Calculated properties

Formula & Symmetry & System & Functional & Maximum host-atom displacement Δr$_{max}$ [angstrom] \\
\hline
ordered Ge$_{0.2}$Si$_{0.8}$C & #5 & neutral interstitial lithium atom (Li$_{i}$), 40-atom supercell & r²SCAN & 0.198 \\